Computed values

Task: estimate the r²SCAN+rVV10 result for a film of orthorhombic P(010) on rhombohedral Bi₂Se₃(0001).
Answer: work of separation W_sep 0.29 J/m², shortest nearest-neighbour distance across the interface 3.37 Å and interfacial dipole shift -0.12 eV

Task: estimate the r²SCAN+rVV10 result for a film of zinc-blende BN(110) on t-HfO₂(101), lattice match 3.
Answer: work of separation W_sep 1.23 J/m², shortest nearest-neighbour distance across the interface 1.47 Å and interfacial dipole shift 0.634 eV

Q: What does r²SCAN+rVV10 give for Pd(111) bonded to BaF₂(111) (fluorite type) (remark: this method failed a lab check: a work of adhesion's change between two substrates)?
A: The work of separation W_sep is 0.64 J/m², the work of adhesion (capped at twice the metal surface energy) is 0.64 J/m² and the contact angle (CA) is 131 deg.

Task: estimate the r²SCAN+rVV10 result for P-3m1 MgO2H2(0001) on P4mm BaTiO3(110).
Answer: work of separation W_sep 0.516 J/m², shortest nearest-neighbour distance across the interface 1.63 Å and interfacial dipole shift -1.44 eV

Task: estimate the r²SCAN+rVV10 result for a film of MAX-phase Zr₂InN(0001) on orthorhombic Bi₂TeO₅(100) (remark: this method failed a lab check: work of separation).
Answer: work of separation W_sep 4.02 J/m²

Q: What does r²SCAN+rVV10 give for a film of trigonal Mg₄Ta₂O₉(0001) on cubic InSb(111)A?
A: The work of separation W_sep is 0.619 J/m², the shortest nearest-neighbour distance across the interface is 2.50 Å and the interfacial dipole shift is -1.11 eV.

Task: estimate the r²SCAN+rVV10 result for K(110) bonded to PtSi(210) (MnP type).
Answer: work of separation W_sep 1.50 J/m², work of adhesion (capped at twice the metal surface energy) 0.26 J/m², contact angle (CA) 0 deg and interface spacing 1.95 Å

Q: What does r²SCAN+rVV10 give for a film of hexagonal WS₂(0001) on wurtzite-stannite Cu₂HgSiSe₄(110)?
A: The work of separation W_sep is 0.244 J/m², the shortest nearest-neighbour distance across the interface is 3.19 Å and the interfacial dipole shift is 0.0386 eV.

Q: What does r²SCAN+rVV10 give for a film of ReO3-type ScF₃(110) on orthorhombic InI(001)?
A: The work of separation W_sep is 0.41 J/m², the shortest nearest-neighbour distance across the interface is 2.35 Å and the interfacial dipole shift is 1.69 eV.

Task: estimate the r²SCAN+rVV10 result for Os(0001) bonded to MoN-terminated MoN(11−20) (δ-MoN type).
Answer: work of separation W_sep 4.46 J/m², work of adhesion (capped at twice the metal surface energy) 4.46 J/m², contact angle (CA) 77.0 deg and interface spacing 2.04 Å

Q: What does r²SCAN+rVV10 give for a film of cubic YMg(100) on tetragonal Hf₅Te₄(110)?
A: The work of separation W_sep is 1.60 J/m², the shortest nearest-neighbour distance across the interface is 2.96 Å and the junction contact potential is -0.485 eV.

Q: What does r²SCAN+rVV10 give for BL MgI₂?
A: The ideal work of separation is 0.181 J/m², the interlayer shear stiffness is 8.28 GPa/nm and the vertical distance between the layers' facing surface atoms is 3.56 Å.

Task: estimate the r²SCAN+rVV10 result for a film of cubic SrSe(100) on SiC(110) [F-43m], lattice match 2.
Answer: work of separation W_sep 1.33 J/m², shortest nearest-neighbour distance across the interface 2.57 Å and interfacial dipole shift -2.17 eV

Q: What does r²SCAN+rVV10 give for Fm-3m Pt(111) on Pnnm FeAs2(010), fit 4 (remark: this method failed a lab check: work of separation)?
A: The work of separation W_sep is 2.85 J/m².

Task: estimate the r²SCAN+rVV10 result for a film of orthorhombic AgCuS(010) on tetragonal AgInS₂(110).
Answer: work of separation W_sep 0.65 J/m², shortest nearest-neighbour distance across the interface 2.25 Å and interfacial dipole shift 0.27 eV

Task: estimate the r²SCAN+rVV10 result for a film of monoclinic Nb₂Se(001) on face-centered cubic Al(100).
Answer: work of separation W_sep 1.41 J/m², shortest nearest-neighbour distance across the interface 2.78 Å and junction contact potential -0.75 eV

Q: What does r²SCAN+rVV10 give for a film of cubic BeS(100) on tetragonal HgCdTe₂(100) [zincblende (110)]?
A: The work of separation W_sep is 0.31 J/m², the shortest nearest-neighbour distance across the interface is 2.46 Å and the interfacial dipole shift is 0.66 eV.

Q: What does r²SCAN+rVV10 give for a film of rhombohedral Ga₂O₃(0001) on hexagonal BN(0001)?
A: The work of separation W_sep is 0.543 J/m², the shortest nearest-neighbour distance across the interface is 2.58 Å and the interfacial dipole shift is 1.35 eV.

Q: What does r²SCAN+rVV10 give for a film of t-ZrO₂(100) on bixbyite Dy₂O₃(110)?
A: The work of separation W_sep is 3.19 J/m², the shortest nearest-neighbour distance across the interface is 2.10 Å and the interfacial dipole shift is 0.950 eV.

Task: estimate the r²SCAN+rVV10 result for a film of monoclinic Y₂SiO₅(20-1) on tetragonal InGaSb₂(100) [zincblende (110)].
Answer: work of separation W_sep 0.61 J/m², shortest nearest-neighbour distance across the interface 2.16 Å and interfacial dipole shift -0.93 eV

Q: What does r²SCAN+rVV10 give for P63/mmc MoS2(0001) on F-43m ZnSe(110)?
A: The work of separation W_sep is 0.24 J/m², the shortest nearest-neighbour distance across the interface is 3.44 Å and the interfacial dipole shift is 0.05 eV.

Task: estimate the r²SCAN+rVV10 result for a film of body-centered cubic Na(110) on orthorhombic BaCO₃(100) (remark: this method failed a lab check: work of separation).
Answer: work of separation W_sep 0.43 J/m²

Q: What does r²SCAN+rVV10 give for a film of trigonal CaMg₂Bi₂(0001) on rhombohedral Sb₂Te₃(0001)?
A: The work of separation W_sep is 0.43 J/m² and the shortest nearest-neighbour distance across the interface is 2.98 Å.

Q: What does r²SCAN+rVV10 give for Ru(0001) bonded to BN(110) (zinc blende structure) (remark: this method failed its lab check)?
A: The work of separation W_sep is 2.02 J/m², the work of adhesion (capped at twice the metal surface energy) is 2.02 J/m² and the contact angle (CA) is 112 deg.